formula & space group & system & theory & remark & result \\
\hline
CaCuAl & P-62m, #189 & - & r2SCAN & - & hull distance 47 meV atom⁻¹; cohesive energy 3.44 eV atom⁻¹; total DOS at the Fermi energy 0.47 per eV per atom; bare linear specific-heat coefficient γb 3.33 mJ/(mol K²); calculated density 3.66 g/cm3 \\
Y3Te4 & I4/mmm, #139 & - & r²SCAN+rVV10 & - & hull distance 44 meV atom⁻¹; cohesive energy 4.93 eV atom⁻¹; total DOS at the Fermi energy 0.29 per eV per atom; bare linear specific-heat coefficient γb 4.76 mJ/(mol K²); calculated density 5.70 g/cm3; heat of formation with spin-orbit effects included -1.629 eV atom⁻¹ \\
BaGeTeO6 & P-31c, #163 & - & r2SCAN & - & isochoric molar heat capacity at 50 K 30.6 J/(mol K); isochoric molar heat capacity at 100 K 67.5 J/(mol K); isochoric molar heat capacity at 200 K 126.9 J/(mol K); isochoric molar heat capacity at 298 K 164.7 J/(mol K); isochoric molar heat capacity at 600 K 205.2 J/(mol K); isochoric molar heat capacity at 1000 K 216.9 J/(mol K) \\
TbN & Fm-3m & - & r2SCAN & - & phonon entropy Sph(50 K) 3.8 J/(mol K); phonon entropy Sph(100 K) 14.4 J/(mol K); phonon entropy Sph(200 K) 34.6 J/(mol K); phonon entropy Sph(298 K) 50.4 J/(mol K); phonon entropy Sph(600 K) 82.2 J/(mol K); phonon entropy Sph(1000 K) 107.0 J/(mol K) \\
amorphous Si42Al34Mg24 oxide & - & - & r²SCAN+rVV10 & a learned potential made the glass & S_vib(300 K) 1.73 k_B per atom; zero-point vibrational energy (ZPVE) 93.8 meV atom⁻¹ \\
Ba2In4Ga3Ge & P-4m2, #115 & - & r2SCAN & - & hull distance 40 meV atom⁻¹; cohesive energy 3.07 eV atom⁻¹; total DOS at the Fermi energy 0.22 per eV per atom; bare linear specific-heat coefficient γb 5.1 mJ/(mol K²); calculated density 6.37 g/cm3 \\
CdVO3Cl & Pnma, #62 & - & r2SCAN & - & phonon entropy Sph(50 K) 16.8 J/(mol K); phonon entropy Sph(100 K) 49.2 J/(mol K); phonon entropy Sph(200 K) 106.8 J/(mol K); phonon entropy Sph(298 K) 150.6 J/(mol K); phonon entropy Sph(600 K) 241.2 J/(mol K); phonon entropy Sph(1000 K) 314.4 J/(mol K) \\
CdP4 (cadmium tetraphosphide) & P21/c, #14 & - & PBEsol & - & min. optical phonon freq. at Γ (imag. as negative) 31.30 cm-1; mean linear thermal expansivity at 300 K 8.670 ×10⁻⁶ K⁻¹; Grüneisen coefficient at a temperature of 300 K 0.944; heat capacity at constant pressure (300 K) 108.80 J/(mol K); entropy at 298.15 K 142.45 J/(mol K) \\
Sr4Cu2O7 & P21/c, #14 & - & r2SCAN & - & phonon entropy Sph(50 K) 18 J/(mol K); phonon entropy Sph(100 K) 79 J/(mol K); phonon entropy Sph(200 K) 204 J/(mol K); phonon entropy Sph(298 K) 304 J/(mol K); phonon entropy Sph(600 K) 510 J/(mol K); phonon entropy Sph(1000 K) 670 J/(mol K) \\
ScVZn4 & F-43m, #216 & - & r2SCAN & - & hull distance 0.0 meV atom⁻¹; cohesive energy 2.74 eV atom⁻¹; total DOS at the Fermi energy 0.32 per eV per atom; bare linear specific-heat coefficient γb 4.56 mJ/(mol K²); calculated density 6.46 g/cm3 \\
CoNi2Pt3Al6 & Pm, #6 & keeping the CoNi2Cu3Al6 lattice & PBEsol+DMFT & - & electronic specific heat coefficient 17.58 mJ/(mol K²) \\
GaRuF6 & R-3, #148 & - & r2SCAN & - & isochoric molar heat capacity at 50 K 23.2 J/(mol K); isochoric molar heat capacity at 100 K 70.4 J/(mol K); isochoric molar heat capacity at 200 K 133.6 J/(mol K); isochoric molar heat capacity at 298 K 162.4 J/(mol K); isochoric molar heat capacity at 600 K 188.8 J/(mol K); isochoric molar heat capacity at 1000 K 195.2 J/(mol K) \\